First-principles data

1. Al2Ru2Mg (I4/mmm): DFT-PBEsol unit cell volume 143.2 Å³, number of formula units Z 2